Simulation summary

## tetragonal VPrO4 (#141)
r2SCAN+U results
theoretical density: 4.77 g cm⁻³
formation energy with respect to competing phases: -246 meV/atom
observed: density = 4820 kg/m³

## amorphous AlHfO (atomic ratio Al:Hf:O = 25:12.5:62.5), calcium interstitial (Ca_i), mean over sites
hybrid DFT (HSE06) results
remark: this method failed its lab check; a learned potential made the glass; only 2 of 6 sites gave a value
U_eff = E(q+1) + E(q−1) − 2E(q) at q = +1: -0.08 eV

## LiNbO3-type SnZnO3, chromium substitutional on tin (Cr_Sn)
r2SCAN with HSE06 band edges results
300 K emission peak width (FWHM) for capture of a CBM electron by the +1 charge state: 0.59 eV

## Bi2Rh2NbY (#31)
DFT (r2SCAN) results
energy offset between the first and second valence bands: 0.12 eV

## YNb(PO4)2(SO4) (Cc)
r2SCAN+SOC results
spin splitting of the valence band: 0.00 meV
spin splitting ΔCB: 0.00 meV

## Rb5Nb2S4Br9 (Immm)
r2SCAN+rVV10 results
ΔEf: -1.51 eV atom⁻¹

## SnNiZr10Sb4 (#97)
DFT (r2SCAN) results
magnetization M: 0.00 μB/atom

## YBaLiBr6 (#163)
r2SCAN+rVV10 results
energy above the hull (EAH): 38 meV/atom
cohesive energy (E_coh): 4.04 eV atom⁻¹
theoretical density: 3.92 g cm⁻³